With r²SCAN+rVV10, we obtain for chalcopyrite zinc silicon arsenide a density of 4.75 g/cm^3, a decomposition energy (negative if stable) of -111 meV per atom and a cohesive energy E$_{c}$ of 3.42 eV atom⁻¹. In experiments on it, the density is 4.7 g/cm³ (chalcopyrite).
Calculations on LiMgSn2Ta3WO16 [P-421m] with r²SCAN yield a density of 7.50 g/cm^3.
Calculations on Ba$_{4}$Mn$_{4}$SbO$_{3}$(PO$_{4}$)(P$_{2}$O$_{7}$)$_{3}$ [No. 1] with r²SCAN+U yield a density of 4.34 g/cm^3 and a decomposition energy (negative if stable) of 34 meV per atom.
Calculations on amorphous In$_{21.8}$Sn$_{8.9}$Si$_{6.3}$O$_{63}$ with r²SCAN+rVV10 (remark: a learned potential made the glass) yield a density of 6.092 g/cm^3, an E of 105.817 GPa, an average cation coordination number of 5.415, a mean bond distance of 2.067 angstrom and an E$_{form}$ of -1.994 eV atom⁻¹.
With r²SCAN+rVV10, we obtain for amorphous Zn76Ga24 oxide (remark: a learned potential made the glass) a density of 5.37 g/cm^3.
With r²SCAN, we obtain for La2Cu3Zn4Ga [P-4m2] a density of 7.17 g/cm^3.
Calculations on Lu$_{2}$HgSiO$_{6}$ [No. 14] with r²SCAN+rVV10 yield a density of 8.72 g/cm^3, a decomposition energy (negative if stable) of 172 meV per atom and a cohesive energy E$_{c}$ of 6.04 eV atom⁻¹.
Calculations on MnFe4Pt2Ni [Pm] with r²SCAN yield a density of 11.46 g/cm^3, an average nearest-neighbor distance of 2.581 angstrom, a lattice parameter a of 5.363 angstrom, a unit cell dimension b of 7.360 angstrom, a lattice parameter c of 8.381 angstrom and a cell angle beta (conventional cell) of 107.1 °.
With PBEsol, we obtain for rutile HfO2 [P42/mnm] a density of 9.33 g/cm^3 and a decomposition energy (negative if stable) of 57 meV per atom. Experimentally, HfO2 (phase not stated) has a density of 10.01 g/cm³.
With a learned potential, we obtain for amorphous Si$_{21.1}$Y$_{16.6}$O$_{52.3}$N$_{10}$ a density of 3.811 g/cm^3, an atomic density (N) of 75.324 atoms/nm³ and an average cation coordination number of 5.150.
Calculations on V$_{2}$OF$_{9}$ [No. 8] with r²SCAN+U+rVV10 yield a density of 3.00 g/cm^3 and a decomposition energy (negative if stable) of 44 meV per atom.
Calculations on cubic perovskite potassium tantalate with r²SCAN yield a density of 7.006 g/cm^3, an average nearest-neighbor distance of 2.160 angstrom, a lattice parameter a of 3.990 angstrom and a mean bond length between the K site and its 6 nearest neighbours of 2.821 angstrom. Experimentally, it has a density of 6.97 g/cm³ (perovskite) and a = 3.99 Å (perovskite, cubic perovskite cell).